First-principles data

PBEsol predicts that VZn₄PN₆ (Cm, no. 8) has a volume of the conventional unit cell of 260.8 Å³, a number of formula units Z of 2 and a volume per atom of 10.86 Å³.
PBEsol predicts that GeHfSn₂Si₂N₈ (Pm, no. 6) has a volume of the conventional unit cell (Z = 1) of 192.6 Å³ and a volume per atom of 13.75 Å³.
r²SCAN predicts that Cu₂Rh (Fd3̄m, no. 227) has a volume of the conventional unit cell of 294.6 Å³, a number of formula units Z of 8 and a volume per atom of 12.28 Å³.
rSCAN predicts that Ga₅CoLu (P4/mmm, no. 123) has a volume of the conventional unit cell of 114.2 Å³ and a number of formula units Z of 1.
HSE06 predicts that AlBiPAs (Cc, no. 9) has a volume of the conventional unit cell of 402.2 Å³ and a number of formula units Z of 4.
r²SCAN+rVV10 predicts that HgAu2S2 (Ibam) has a volume of the conventional unit cell of 479.0 Å³ and a number of atoms in the cell of 20.
r²SCAN+rVV10 gives ordered TiSe₁.₅Te₀.₅ (P6̄m2, no. 187) a volume of the conventional unit cell of 284.2 Å³ and a number of atoms in the cell of 12.
PBEsol predicts that CdAg₂SiTe₄ (I4̄2m, no. 121) has a volume of the conventional unit cell of 488.3 Å³ and a number of atoms in the cell of 16.